## Al1 La3 S7 Ti1 (P6₃), Br on the S site (site 3 of 3), 1 in 14
r²SCAN+rVV10 results
N(E) within ~0.4 eV of E_F: 0.100 states/eV per atom
total magnetization of the cell: 5 Bohr magnetons
maximum local spin moment: 1.511 Bohr magnetons

## Al6 Ba2 In1 Mg1 (C222)
vdW-DF3-opt2 results
N(E) within ~0.4 eV of E_F: 0.293 states/eV per atom

## Mn1 V3 Zr2 (R3̄m), Ti on the Zr site, 1 in 8
r2SCAN results
N(E) within ~0.4 eV of E_F: 1.034 states/eV per atom

## As2 C2 Hf3 V1 (P3m1)
HSE06 results
N(E) within ~0.4 eV of E_F: 0.355 states/eV per atom

## Cu3 Sn1 (P6₃/mmc), Cd on the Cu site, 1 in 18
r2SCAN results
N(E) within ~0.4 eV of E_F: 0.240 states/eV per atom

## La2MnIr3 (R-3m), Ag substituting for Ir, 1 in 12
r²SCAN+rVV10 results
N(E) within ~0.4 eV of E_F: 0.649 states/eV per atom
degree of spin polarisation around E_F: -6.37 %
total magnetization of the cell: 14.04 Bohr magnetons
maximum local spin moment: 3.728 Bohr magnetons

## Hf6 Rh4 Ti1 Zr1 (I4mm)
mBEEF results
N(E) within ~0.4 eV of E_F: 0.703 states/eV per atom
alloy formation enthalpy from the P4mm parent compounds Hf₃ZrRh₂ and Hf₃TiRh₂: 6.324 meV atom⁻¹

## In1 Ni2 Sn3 (P4₂/mcm)
BEEF-vdW results
N(E) within ~0.4 eV of E_F: 0.372 states/eV per atom

## Hf1 N4 Ti2 V1 (Cm)
HSE06 results
N(E) within ~0.4 eV of E_F: 0.280 states/eV per atom
maximum local spin moment: 1.630 Bohr magnetons

## Fe2 Ni9 Ta1 (P4/mmm), neutral Ta-on-Fe antisite defect, 48-atom cell
PBEsol results
N(E) within ~0.4 eV of E_F: 0.709 states/eV per atom
degree of spin polarisation around E_F: -50.42 %
total magnetization of the cell: 33.28 Bohr magnetons
maximum local spin moment: 3.058 Bohr magnetons

## Cu2Sb-type MnAlGe (P4/nmm), Ga substituting for Al, 1 in 8
rev-vdW-DF2 results
N(E) within ~0.4 eV of E_F: 0.539 states/eV per atom
degree of spin polarisation around E_F: -17.90 %
total magnetization of the cell: 16.42 Bohr magnetons
maximum local spin moment: 2.096 Bohr magnetons

## FePt9Ga2 (P4/mmm), neutral Pt vacancy (site 3 of 4), 48-atom cell
PBEsol results
remark: not the ground state
N(E) within ~0.4 eV of E_F: 0.710 states/eV per atom
degree of spin polarisation around E_F: -1.82 %
total magnetization of the cell: 17.85 Bohr magnetons
maximum local spin moment: 3.337 Bohr magnetons

## Nb7 Pt1 (R3̄m)
HSE06 results
N(E) within ~0.4 eV of E_F: 0.606 states/eV per atom

## Ru3 Y3 Zn8 (C2/m), neutral Y monovacancy (12-fold site), 28-atom cell
r²SCAN+D3(BJ) results
N(E) within ~0.4 eV of E_F: 0.594 states/eV per atom

## Pd6 Pt2 V1 (Fmmm)
r2SCAN results
N(E) within ~0.4 eV of E_F: 1.009 states/eV per atom

## Ag1 Br2 Cl2 Cu1 (C2)
rVV10+SOC results
remark: not the ground state
N(E) within ~0.4 eV of E_F: 0.570 states/eV per atom
maximum local spin moment: 0.448 Bohr magnetons
largest magnitude of the atomic orbital moment μ_L: 0.022 Bohr magnetons